DFT results

Compound & Space group & Functional & Density of electronic states at εF [per eV per atom] \\
\hline
Ca5PdAu2 & Pbam & r2SCAN meta-GGA & 0.51 \\
LaNi2Si2N & I4/mmm & r2SCAN meta-GGA & 0.49 \\
NiRuP & F-43m & r2SCAN meta-GGA & 0.42 \\
Ca3LaZn8 & P3m1 & r2SCAN meta-GGA & 0.42 \\
CaRh2Si2 & I4/mmm & r2SCAN meta-GGA & 0.28 \\
Ca3CuGa3Ge2 & P-62m & r2SCAN meta-GGA & 0.19 \\
Pd2HfGa & P63/mmc & r2SCAN meta-GGA & 0.54 \\
LaSc2In2 & P4/mbm & r2SCAN meta-GGA & 0.86 \\
ScHf2AgN & P4/mmm & r2SCAN meta-GGA & 0.35 \\
BiNi2Se3 & P-3m1 & r2SCAN meta-GGA & 0.44 \\
Sr6PtAu2 & P21/c & r2SCAN meta-GGA & 0.59 \\
Mg2Pd5Zn5 & C2/m & r2SCAN meta-GGA & 0.27 \\
Sr2YMg9 & R-3m & r2SCAN meta-GGA & 0.65 \\
La2Rh4Sn3 & Cmce & r2SCAN meta-GGA & 0.56 \\
Mg6Pt2Au & Immm & r2SCAN meta-GGA & 0.30 \\
Nb4W2Ge3C3 & C2/c & r2SCAN meta-GGA & 0.46 \\
Zr2CoAs & P21/m & r2SCAN meta-GGA & 0.59 \\
La2Pt4Sb3As & P-4m2 & r2SCAN meta-GGA & 0.30 \\
SrMgAgAu2 & I-4m2 & r2SCAN meta-GGA & 0.35 \\
Sc3MgAl2 & P4/mmm & r2SCAN meta-GGA & 0.59 \\
HfNb2Se6 & C2/m & r²SCAN+rVV10 & 0.30 \\
Hf3Zr2Ge3 & P63/mcm & r2SCAN meta-GGA & 0.41 \\
Sc8PdZn2 & C2/m & r2SCAN meta-GGA & 0.84 \\
SrAgZnAl2 & Imm2 & r2SCAN meta-GGA & 0.45 \\
Cr2Co3Ir3 & P-6m2 & r2SCAN meta-GGA & 0.67 \\
Y2Zr3Rh4 & P21/c & r2SCAN meta-GGA & 0.54 \\
Ca2NiCu3Ga4 & P-4m2 & r2SCAN meta-GGA & 0.45 \\
YScMg4Zn2 & P-4m2 & r2SCAN meta-GGA & 0.39 \\
C15 YFe2 & - & r2SCAN meta-GGA & 1.14 \\
Sr2PtAl3 & P63/mmc & r2SCAN meta-GGA & 0.30 \\
BaAg2Ga & P63/mmc & r2SCAN meta-GGA & 0.52 \\
SrCaRh2Ge2 & P4mm & r2SCAN meta-GGA & 0.62 \\